Within r2SCAN, a B interstitial in IrSi64 (R-3m) (remark: with one Si atom pushed out of its site) is found to have a ΔV on adding one B atom of -1.7 Å^3.